First-principles data

1. hexagonal CuS (space group P63mc, No. 186), ε_biax = +1.2% in the (0001) plane: PET-OMat-S (machine-learned potential) strain-induced change in total energy 1.716 meV atom⁻¹, average in-plane stress (σ_xx + σ_yy)/2 (tensile > 0) 1.311 GPa
2. monoclinic Au4Mg7Ba3 (space group C2/m, No. 12): DFT (r2SCAN) volume 26.2 Å3/atom
3. monoclinic CuPt3Pd6 (space group P21/m, No. 11): DFT (r2SCAN) magnetic moment 0.20 μB per atom
4. Ca2CdP2 (space group Cmc21): DFT (r2SCAN) centre of the most intense infrared absorption band 222 1/cm, absolute infrared intensity of the most intense band 541 km/mol, IR intensity summed over all modes 2664 km/mol, maximum polar LO phonon wavenumber 341 1/cm
5. tetragonal Ag2CaO4 (space group I41/a, No. 88), Y_{Ca} center, reservoirs: phases into which the host would decompose: r2SCAN with HSE06 band edges (remark: further charges may be stable) energy of defect formation with the Fermi level at the gap centre -0.69 eV
6. Ag2ZnGeTeS3 (space group Cm), (021) surface: DFT (r2SCAN) surface energy per unit area 0.39 J/m2
7. orthorhombic ZnMg3CsPAs2 (space group Pmm2, No. 25): TASK electron effective mass m* 0.33 m0
8. monoclinic BaBr2·2H2O (space group C2/c, No. 15): r2SCAN shifted to the HSE06 gap direct absorption onset at α = 1 μm⁻¹ 5.75 eV, theoretical E_onset − E_g 0.04 eV, direct absorption onset at α = 10 μm⁻¹ 6.56 eV, α_direct at λ = 589 nm 0.00 per μm, photovoltaic efficiency limit of a 0.5 μm film from direct optical transitions 0.0 %